Na2Mg2PBi (space group P4mm)
functional: DFT (LDA)
cell volume per atom: 23.9 Å³/atom

LaRhTeO6 (space group P-31c)
functional: DFT (r2SCAN)
average phonon frequency of the La atoms: 120 cm-1
average phonon frequency of the Rh atoms: 259 cm-1
average phonon frequency of the Te atoms: 252 cm-1
average phonon frequency of the O atoms: 452 cm-1

ZnNbF6 (space group R-3), (11-20) surface, 10.5 Å film
functional: hybrid DFT (HSE06)
E_vac − E_CBM: 4.14 eV

AlNbO4 (space group I-4m2), -1% biaxial strain in the (001) plane
functional: DFT (r2SCAN)
out-of-plane strain ε⊥ for the (001) orientation: 1.164 %

Ca2CN2H2 (space group P-3m1)
functional: PET-OMat-S (machine-learned potential)
G_VRH: 27.41 GPa
Young's modulus E in the Hill approximation: 71.09 GPa
elastic stiffness c11: 101.4 GPa
elastic stiffness c12: 26.94 GPa
elastic stiffness c13: 36.48 GPa
elastic stiffness c33: 127.4 GPa

Ca3Mn2Si3O12 (space group I41/a)
functional: r2SCAN+U
E_f: -3.03 eV per atom

Zr2RhGe2 (space group C2/m)
functional: DFT (r2SCAN)
ωp: 2.84 eV
√⟨v_F²⟩: 3.71 ×10⁵ m/s
resistivity–mean free path product (ρλ): 24.0 ×10⁻¹⁶ Ω m²
ωp,min: 2.52 eV
largest intraband plasma frequency: 3.33 eV
ρλ along the most favorable axis: 18.5 ×10⁻¹⁶ Ω m²

ScNi4Zn (space group F-43m), -0.75% biaxial strain in the (001) plane
functional: PBEsol+DMFT
highest long-lived on-site d-electron moment in the paramagnetic (PM) phase: 0.098 Bohr magnetons
maximum short-time (τ = 0) d-shell moment: 0.991 Bohr magnetons
mass enhancement m*/m: 1.494

Na3NbS4 (space group Fdd2)
functional: DFT (r2SCAN)
me*: 1.60 m_e

GeSi2As4 (space group I-42m), at 600 K
functional: DFT (r2SCAN)
phonon frequency below which 50% of the heat is carried for a grain size of 100 nm: 72 cm-1
phonon frequency below which 90% of the heat is carried for a grain size of 100 nm: 133 cm-1

Sm2Te4O11 (space group C2/c)
functional: DFT (r2SCAN)
shortest Te–O distance: 1.84 angstrom
shortest Sm–O distance: 2.33 angstrom

SRO (space group P63/mmc)
functional: DFT (r2SCAN)
principal EFG component Vzz at the Ru site: 7.57 ×10²¹ V/m²
EFG asymmetry parameter η at the Ru site: 0.00
Ru NQCC (absolute value): 84.2 MHz
highest ν_NQR(Ru): 25.3 MHz

Cs2NaLi3As2 (space group Pm)
functional: r2SCAN+rVV10 shifted to the HSE06 gap
zero-frequency electronic refractive index: 2.45
high-frequency dielectric constant ε∞: 6.02
refractive index at a wavelength of 589 nm: 2.96
double refraction at long wavelengths: 0.151
Δn at 589 nm: 0.583
direct absorption edge (α = 1 μm⁻¹): 1.69 eV

aragonite-type lanthanum borate(100) surface, terminated by BO3 over 2 La, from the bulk band edges
functional: hybrid DFT (HSE06)
surface ionization potential: 7.04 eV

Zn2PdO4 (space group P4122), absolute temperature 600 K
functional: DFT (r2SCAN)
lattice thermal conductivity: 8.4 W m-1 K-1
κL (isotopically pure): 8.4 W m-1 K-1
lattice thermal conductivity at a grain size of 100 nm: 4.3 W m-1 K-1
phonon thermal diffusivity: 2.4 mm²/s
isochoric volumetric heat capacity: 3.52 MJ/(m³ K)
heat-capacity-weighted anharmonic linewidth (% of frequency): 3.2

Sc3Pt4Zn4 (space group Immm)
functional: DFT (r2SCAN)
cell volume per atom: 17.3 Å³/atom

Cu2HgSnTe2S2 (space group Fmm2), conduction electrons
functional: HSE06+SOC
peak thermoelectric power factor per relaxation time at 300 K for a thermopower magnitude of 100 μV/K or more: 2.5 ×10¹⁰ W/(m K² s)

wurtzite zinc oxide (space group P63mc), Mn-on-Zn substitution (Mn_Zn), at the defect's most favorable μ limit
functional: r2SCAN with HSE06 band edges
formation energy (charge +3, Fermi level at VBM): -2.21 eV
formation energy (charge +2, Fermi level at VBM): -2.06 eV
formation energy (charge 0, Fermi level at VBM): 0.01 eV

MgLaCuZn (space group F-43m)
functional: N12-SX
computed energy gap: 0.00 eV

Ta3VFe2 (space group P4/mmm)
functional: DFT (r2SCAN)
average interband ε₂ between 800 and 2500 nm: 49

Na2YPaTe4 (space group P2/m)
functional: r2SCAN+rVV10
worst-axis resistivity scaling figure of merit ρ0 × λ: 736 ×10⁻¹⁶ Ω m²

Zn(NH3)CO3 (space group Pna21), valence-band holes
functional: HSE06+SOC
remark: The holes are so heavy that they may hop rather than move in bands, which the calculation assumes
S (300 K, doping 1e+18 cm⁻³): 700 μV K⁻¹
S (300 K, doping 1e+19 cm⁻³): 502 μV K⁻¹
S (300 K, doping 1e+20 cm⁻³): 308 μV K⁻¹
S (300 K, doping 1e+21 cm⁻³): 144 μV K⁻¹

CsSrSmCl6 (space group P-31c)
functional: hybrid DFT (HSE06)
remark: 4f levels left out
computed energy gap: 6.80 eV

CaPtCd2(010) surface (space group Cmcm)
functional: DFT (r2SCAN)
surface energy σ: 0.75 J/m^2